DFT results

Within r²SCAN, tetragonal TiHfSb in No. 139 is found to have a unit cell volume (12 atoms) of 241.6 Å³.

Within r²SCAN, tetragonal AlNi6Ge in No. 123 is found to have a volume of the conventional unit cell (8 atoms) of 87.92 Å³.

Within GGA-PBEsol, orthorhombic ordered Al0.25Ga0.75Sb0.5As0.5 in No. 38 (remark: doubtful: two programs disagree under PBEsol) is found to have a volume of the unit cell of 435.2 Å³ and a number of atoms in the cell of 16.

CrN in P-6m2 was studied in GGA-PBEsol, where its unit cell volume (2 atoms) equals 15.61 Å³.

Within MACE-MPA-0 (machine-learned potential), monoclinic Al2Ga3InP6 in No. 5 is found to have a volume of the conventional unit cell (24 atoms) of 522.8 Å³.

Within mBEEF, trigonal ordered In0.5Ga0.5Sb in No. 156 is found to have a unit cell volume of 129.2 Å³ and a number of atoms in the cell of 4.

Ti2Pd3Au4 in C2/m was studied in LDA, where its conventional cell volume (Z = 2) equals 273.3 Å³ and its volume per atom equals 15.18 Å³.

monoclinic In2Al2NP3 in No. 8 was studied in PBE0, where its conventional cell volume equals 317.6 Å³ and its number of atoms in the cell equals 16.

rhombohedral Zr5Se8 in No. 166 was studied in MACE-MPA-0 (machine-learned potential), where its volume of the conventional unit cell (hexagonal axes, 39 atoms) equals 938.3 Å³.

Within MACE-MPA-0+D3(BJ) (machine-learned potential), In4AlAs5 in I-4 is found to have a unit cell volume of 547.4 Å³ and a number of formula units Z of 2.

Within LDA, cubic SrLiSb in No. 216 is found to have a conventional cell volume (12 atoms) of 377.8 Å³.

Within PET-MAD-S 1.6 (machine-learned potential), AgBC4P4 in P-43m is found to have a volume of the conventional unit cell (10 atoms) of 282.3 Å³.

Within HSE06, Ag2O3 in Fdd2 is found to have a cell volume V (Z = 8) of 507.6 Å³.

cubic InMgNa2 in No. 216 was studied in r²SCAN, where its unit cell volume equals 405.1 Å³ and its number of formula units Z equals 4.

RbNaAuBr4 in Pmmm was studied in GGA-PBEsol, where its cell volume (7 atoms) equals 225.6 Å³.

rhombohedral InBiSe3 in No. 160 was studied in r2SCAN+rVV10, where its volume of the unit cell (hexagonal axes, Z = 3) equals 407.6 Å³.